Calculations on Zr4Co2Zn5 (P2/m) with DFT-r2SCAN yield a V_zz(Co) of 8.25 ×10²¹ V/m², an EFG asymmetry parameter η at the Co site of 0.16, a Co quadrupolar coupling constant C_Q (absolute value) of 83.7 MHz and a position of the highest-frequency peak in the cobalt NQR spectrum of 17.9 MHz.

Calculations on Mg2SnVO6 (P1) with r2SCAN+U yield a V_zz(Sn) of 7.34 ×10²¹ V/m², an EFG asymmetry parameter η at the Sn site of 0.25, a V_zz(V) of 7.03 ×10²¹ V/m², an EFG asymmetry parameter η at the V site of 0.14, a V quadrupolar coupling constant C_Q (absolute value) of 8.84 MHz and a position of the highest-frequency peak in the vanadium NQR spectrum of 1.89 MHz.

With r2SCAN+rVV10, we obtain for K(NH3)2NH2 (C2221) a V_zz(K) of -2.10 ×10²¹ V/m², an EFG asymmetry parameter η at the K site of 0.81, a K quadrupolar coupling constant C_Q (absolute value) of 3.06 MHz and a position of the highest-frequency peak in the potassium NQR spectrum of 1.69 MHz.

Calculations on monoclinic Tl2LaBiSe4 (#10) with r2SCAN+rVV10 yield a V_zz(La) of 3.72 ×10²¹ V/m², an EFG asymmetry parameter η at the La site of 0.03, a La quadrupolar coupling constant C_Q (absolute value) of 18.5 MHz, a position of the highest-frequency peak in the lanthanum NQR spectrum of 3.97 MHz, a V_zz(Bi) of 5.31 ×10²¹ V/m² and an EFG asymmetry parameter η at the Bi site of 0.80.

Calculations on La2Cu2Al (Immm) with DFT-r2SCAN yield a V_zz(La) of 6.85 ×10²¹ V/m², an EFG asymmetry parameter η at the La site of 0.11, a La quadrupolar coupling constant C_Q (absolute value) of 34.1 MHz, a position of the highest-frequency peak in the lanthanum NQR spectrum of 7.30 MHz, a V_zz(Cu) of 4.67 ×10²¹ V/m² and an EFG asymmetry parameter η at the Cu site of 0.08.

With DFT-r2SCAN, we obtain for orthorhombic CaIrAl2 (#63) a V_zz(Ca) of -4.33 ×10²¹ V/m², an EFG asymmetry parameter η at the Ca site of 0.60, a Ca quadrupolar coupling constant C_Q (absolute value) of 4.27 MHz, a position of the highest-frequency peak in the calcium NQR spectrum of 0.880 MHz, a V_zz(Al) of 3.86 ×10²¹ V/m² and an EFG asymmetry parameter η at the Al site of 0.06.

With r2SCAN+rVV10, we obtain for Pr3TiSb5 (P63/mcm) a V_zz(Ti) of -4.18 ×10²¹ V/m², an EFG asymmetry parameter η at the Ti site of 0.00, a Ti quadrupolar coupling constant C_Q (absolute value) of 24.9 MHz and a position of the highest-frequency peak in the titanium NQR spectrum of 5.35 MHz.

Calculations on tetragonal Mg2AgGa (#123) with DFT-r2SCAN yield a V_zz(Ga) of -1.15 ×10²¹ V/m², an EFG asymmetry parameter η at the Ga site of 0.00, a Ga quadrupolar coupling constant C_Q (absolute value) of 4.75 MHz and a position of the highest-frequency peak in the gallium NQR spectrum of 2.37 MHz.

With DFT-r2SCAN, we obtain for tetragonal CaLaRh5As2 (#123) a V_zz(Ca) of -3.29 ×10²¹ V/m², an EFG asymmetry parameter η at the Ca site of 0.00, a Ca quadrupolar coupling constant C_Q (absolute value) of 3.25 MHz, a position of the highest-frequency peak in the calcium NQR spectrum of 0.696 MHz, a V_zz(La) of -5.99 ×10²¹ V/m² and an EFG asymmetry parameter η at the La site of 0.00.

Calculations on orthorhombic Pd3AgB (#38) with DFT-r2SCAN yield a V_zz(Ag) of 3.10 ×10²¹ V/m², an EFG asymmetry parameter η at the Ag site of 0.25, a V_zz(B) of 0.29 ×10²¹ V/m², an EFG asymmetry parameter η at the B site of 0.75, a B quadrupolar coupling constant C_Q (absolute value) of 0.284 MHz and a position of the highest-frequency peak in the boron NQR spectrum of 0.155 MHz.

With DFT-r2SCAN, we obtain for zircon-type LuVO4 (I41/amd) a V_zz(Lu) of 13.3 ×10²¹ V/m², an EFG asymmetry parameter η at the Lu site of 0.00, a Lu quadrupolar coupling constant C_Q (absolute value) of 1120 MHz, a position of the highest-frequency peak in the lutetium NQR spectrum of 240 MHz, a V_zz(V) of -3.65 ×10²¹ V/m² and an EFG asymmetry parameter η at the V site of 0.00.

With r2SCAN+rVV10, we obtain for monoclinic Ni2PdTe3 (#11) a V_zz(Pd) of -3.66 ×10²¹ V/m², an EFG asymmetry parameter η at the Pd site of 0.03, a Pd quadrupolar coupling constant C_Q (absolute value) of 58.4 MHz and a position of the highest-frequency peak in the palladium NQR spectrum of 17.5 MHz.

With r2SCAN+rVV10, we obtain for Ca2InBr5 (Cmcm) a V_zz(Ca) of 0.86 ×10²¹ V/m², an EFG asymmetry parameter η at the Ca site of 0.41, a Ca quadrupolar coupling constant C_Q (absolute value) of 0.848 MHz, a position of the highest-frequency peak in the calcium NQR spectrum of 0.179 MHz, a V_zz(In) of 3.95 ×10²¹ V/m² and an EFG asymmetry parameter η at the In site of 0.51.

With DFT-r2SCAN, we obtain for orthorhombic Ba3CuAu2 (#62) a V_zz(Cu) of 4.23 ×10²¹ V/m², an EFG asymmetry parameter η at the Cu site of 0.00, a Cu quadrupolar coupling constant C_Q (absolute value) of 22.5 MHz and a position of the highest-frequency peak in the copper NQR spectrum of 11.2 MHz.

Calculations on triclinic AcNiPuS4 (#2) with DFT-r2SCAN yield a V_zz(Ni) of -4.17 ×10²¹ V/m², an EFG asymmetry parameter η at the Ni site of 0.83, a Ni quadrupolar coupling constant C_Q (absolute value) of 16.3 MHz, a position of the highest-frequency peak in the nickel NQR spectrum of 9.06 MHz, a V_zz(Ac) of -20.3 ×10²¹ V/m² and an EFG asymmetry parameter η at the Ac site of 0.16.

Calculations on monoclinic C6H18F4O2P2Si (#14) with r2SCAN+rVV10 yield a V_zz(Si) of 2.65 ×10²¹ V/m², an EFG asymmetry parameter η at the Si site of 0.16, a V_zz(P) of 4.11 ×10²¹ V/m², an EFG asymmetry parameter η at the P site of 0.21, a V_zz(O) of 11.4 ×10²¹ V/m² and an EFG asymmetry parameter η at the O site of 0.34.

With r2SCAN+rVV10, we obtain for orthorhombic LaI3 (#63) a V_zz(La) of -4.82 ×10²¹ V/m², an EFG asymmetry parameter η at the La site of 0.02, a La quadrupolar coupling constant C_Q (absolute value) of 24.0 MHz and a position of the highest-frequency peak in the lanthanum NQR spectrum of 5.14 MHz.

Calculations on orthorhombic ScAg2Sn (#59) with DFT-r2SCAN yield a V_zz(Sn) of 14.1 ×10²¹ V/m² and an EFG asymmetry parameter η at the Sn site of 0.76.

With DFT-r2SCAN, we obtain for Sc4GaTe (Pnma) a V_zz(Ga) of -4.88 ×10²¹ V/m², an EFG asymmetry parameter η at the Ga site of 0.91, a Ga quadrupolar coupling constant C_Q (absolute value) of 20.2 MHz, a position of the highest-frequency peak in the gallium NQR spectrum of 11.4 MHz, a V_zz(Te) of 2.49 ×10²¹ V/m² and an EFG asymmetry parameter η at the Te site of 0.85.

With DFT-r2SCAN, we obtain for Ti2Co (Cmcm) a V_zz(Co) of 2.55 ×10²¹ V/m², an EFG asymmetry parameter η at the Co site of 0.58, a Co quadrupolar coupling constant C_Q (absolute value) of 25.9 MHz and a position of the highest-frequency peak in the cobalt NQR spectrum of 5.35 MHz.

Calculations on tetragonal Y5CSe4 (#139) with DFT-r2SCAN yield a V_zz(C) of -2.46 ×10²¹ V/m² and an EFG asymmetry parameter η at the C site of 0.00.

With r2SCAN+rVV10, we obtain for triclinic C24H28N2 (#2) a V_zz(N) of -13.4 ×10²¹ V/m², an EFG asymmetry parameter η at the N site of 0.04, a N quadrupolar coupling constant C_Q (absolute value) of 6.63 MHz and a position of the highest-frequency peak in the nitrogen NQR spectrum of 5.04 MHz.

Calculations on LaCo4Ge6 (I-42m) with DFT-r2SCAN yield a V_zz(La) of 14.8 ×10²¹ V/m², an EFG asymmetry parameter η at the La site of 0.00, a La quadrupolar coupling constant C_Q (absolute value) of 73.8 MHz, a position of the highest-frequency peak in the lanthanum NQR spectrum of 15.8 MHz, a V_zz(Co) of -3.05 ×10²¹ V/m² and an EFG asymmetry parameter η at the Co site of 0.38.

Calculations on cubic antiperovskite Sr3GeO (#221) with r2SCAN+rVV10 yield a V_zz(Sr) of -8.44 ×10²¹ V/m², an EFG asymmetry parameter η at the Sr site of 0.00, a Sr quadrupolar coupling constant C_Q (absolute value) of 62.3 MHz, a position of the highest-frequency peak in the strontium NQR spectrum of 10.4 MHz, a V_zz(Ge) of 0.00 ×10²¹ V/m² and a V_zz(O) of 0.00 ×10²¹ V/m².